Calculated properties

Within r2SCAN + SOC, HfMnFeAl intermetallic in F-43m, no. 216 is found to have a μ₀M_spin of 0.79 T.